[r2SCAN+SOC] CoGeS (P21/c, #14) (remark: The undoped crystal's own electrons and holes change the coefficient by 10 μV/K or more up to 10¹⁸ per cm³ at 300 K, up to 10²⁰ at 600 K and up to 10²⁰ at 900 K, and the second set's often at heavier doping and lower temperature too. Those values hang on the gap, and on giving electrons and holes the same relaxation time. r2SCAN usually makes a gap too narrow. HSE06 gives these bands a gap of 0.39 eV): ni(300 K) = 1.5e+18 cm^-3, ni(600 K) = 3.5e+19 cm^-3, ni(900 K) = 1.4e+20 cm^-3
[HSE06+SOC] Ba3SnO (Imma, #74): ni(300 K) = 3.4e+18 cm^-3, ni(600 K) = 1.6e+19 cm^-3, ni(900 K) = 3.6e+19 cm^-3
[HSE06+SOC] SrNb8O14 (Pbam, #55): ni(600 K) = 6.7e+16 cm^-3, ni(900 K) = 2.2e+18 cm^-3
[r2SCAN+SOC] Ag2SnTeSe2 (Cmc21, #36) (remark: The undoped crystal's own electrons and holes change the coefficient by 10 μV/K or more up to 10¹⁸ per cm³ at 300 K, up to 10¹⁹ at 600 K and up to 10²⁰ at 900 K, and the second set's often at heavier doping and lower temperature too. Those values, of which some even have their sign reversed, hang on the gap, and on giving electrons and holes the same relaxation time. r2SCAN usually makes a gap too narrow. HSE06 gives these bands a gap of 0.63 eV): ni(300 K) = 6.3e+16 cm^-3, ni(600 K) = 1.3e+18 cm^-3, ni(900 K) = 5.6e+18 cm^-3
[HSE06+SOC] Ba3In2P4 (C2/c): ni(900 K) = 1.5e+15 cm^-3
[r2SCAN+SOC] ZrSnTe4 (Cmc21, #36) (remark: The undoped crystal's own electrons and holes change the coefficient by 10 μV/K or more up to 10¹⁹ per cm³ at 600 K and up to 10²⁰ at 900 K, and the second set's often at heavier doping and lower temperature too. Those values hang on the gap, and on giving electrons and holes the same relaxation time. r2SCAN usually makes a gap too narrow. HSE06 gives these bands a gap of 0.50 eV): ni(300 K) = 6e+16 cm^-3, ni(600 K) = 2.9e+18 cm^-3, ni(900 K) = 1.6e+19 cm^-3
[r2SCAN+SOC] Cu2HgGeTeS3 (Cm, #8) (remark: The undoped crystal's own electrons and holes change the coefficient by 10 μV/K or more up to 10¹⁸ per cm³ at 300 K, up to 10¹⁹ at 600 K and up to 10²⁰ at 900 K, and the second set's often at heavier doping and lower temperature too. Those values, of which some even have their sign reversed, hang on the gap, and on giving electrons and holes the same relaxation time. r2SCAN usually makes a gap too narrow. HSE06 gives these bands a gap of 0.80 eV): ni(300 K) = 1.2e+17 cm^-3, ni(600 K) = 3.1e+18 cm^-3, ni(900 K) = 1.5e+19 cm^-3
[r2SCAN+SOC] AgGeSiP3 (Cm) (remark: The undoped crystal's own electrons and holes change the coefficient by 10 μV/K or more up to 10²⁰ per cm³ at 300 K, up to 10²⁰ at 600 K and up to 10²⁰ at 900 K, and the second set's often at heavier doping and lower temperature too. Those values, of which some even have their sign reversed, hang on the overlap, and on giving electrons and holes the same relaxation time. r2SCAN can close a real gap. HSE06 gives these bands a gap of 0.31 eV): ni(300 K) = 3.4e+19 cm^-3, ni(600 K) = 7.2e+19 cm^-3, ni(900 K) = 1.3e+20 cm^-3
[r2SCAN+SOC] In4GeS3 (I4/mmm) (remark: The undoped crystal's own electrons and holes change the coefficient by 10 μV/K or more up to 10²¹ per cm³ at 300 K, up to 10²¹ at 600 K and up to 10²¹ at 900 K, and the second set's often at heavier doping and lower temperature too. Those values, of which some even have their sign reversed, hang on the overlap, and on giving electrons and holes the same relaxation time. r2SCAN can close a real gap. HSE06 gives these bands no gap): ni(300 K) = 4.2e+21 cm^-3, ni(600 K) = 4.3e+21 cm^-3, ni(900 K) = 4.3e+21 cm^-3
[r2SCAN+SOC] cubic CsSnCl3 (Pm-3m, #221) (remark: The undoped crystal's own electrons and holes change the coefficient by 10 μV/K or more up to 10¹⁸ per cm³ at 900 K, and the second set's often at heavier doping and lower temperature too. Those values hang on the gap, and on giving electrons and holes the same relaxation time. r2SCAN usually makes a gap too narrow. HSE06 gives these bands a gap of 0.81 eV): ni(300 K) = 7.2e+13 cm^-3, ni(600 K) = 3e+16 cm^-3, ni(900 K) = 3.3e+17 cm^-3
[r2SCAN+SOC] Ba4SrAu2O8 (I4/mmm, #139): ni(900 K) = 1.1e+16 cm^-3
[r2SCAN+SOC] CsAu3S2 (P-3m1, #164): ni(900 K) = 4.4e+14 cm^-3
[HSE06+SOC] ordered Hg0.5Cd0.5Te (Cm, #8): ni(300 K) = 2.6e+14 cm^-3, ni(600 K) = 7e+16 cm^-3, ni(900 K) = 6.1e+17 cm^-3
[r2SCAN+SOC] NbIrSi (Pnma) (remark: The undoped crystal's own electrons and holes change the coefficient by 10 μV/K or more up to 10²¹ per cm³ at 300 K, up to 10²¹ at 600 K and up to 10²¹ at 900 K, and the second set's often at heavier doping and lower temperature too. Those values, of which some even have their sign reversed, hang on the overlap, and on giving electrons and holes the same relaxation time. HSE06 gives these bands no gap): ni(300 K) = 6.7e+20 cm^-3, ni(600 K) = 8e+20 cm^-3, ni(900 K) = 1.1e+21 cm^-3
[HSE06+SOC] HfRh3B (Pm-3m): ni(300 K) = 4.5e+18 cm^-3, ni(600 K) = 2.8e+19 cm^-3, ni(900 K) = 6.6e+19 cm^-3
[r2SCAN+SOC] ZnPdPt2O6 (Cmmm, #65) (remark: The undoped crystal's own electrons and holes change the coefficient by 10 μV/K or more up to 10¹⁹ per cm³ at 900 K, and the second set's often at heavier doping and lower temperature too. Those values hang on the gap, and on giving electrons and holes the same relaxation time. r2SCAN usually makes a gap too narrow. HSE06 gives these bands a gap of 2.18 eV): ni(600 K) = 3.4e+16 cm^-3, ni(900 K) = 1.5e+18 cm^-3
[HSE06+SOC] AgScTe2 (P-3m1): ni(300 K) = 5e+14 cm^-3, ni(600 K) = 2.3e+17 cm^-3, ni(900 K) = 2.5e+18 cm^-3